Within r2SCAN+SOC, negative charge carriers (e⁻) in InMgY [P6̄2m] (remark: The undoped crystal's own electrons and holes change the coefficient by 10 μV/K or more up to 10²¹ per cm³ at 300 K, up to 10²¹ at 600 K and up to 10²¹ at 900 K, and the second set's often at heavier doping and lower temperature too. Those values hang on the overlap, and on giving electrons and holes the same relaxation time. r2SCAN can close a real gap. HSE06 gives these bands no gap) is found to have a thermoelectric power at 900 K and a carrier density of 1e+18 cm⁻³ of -24 μV/K, a thermoelectric power at 900 K and a carrier density of 1e+19 cm⁻³ of -24 μV/K, a thermoelectric power at 900 K and a carrier density of 1e+20 cm⁻³ of -28 μV/K and a thermoelectric power at 900 K and a carrier density of 1e+21 cm⁻³ of -45 μV/K.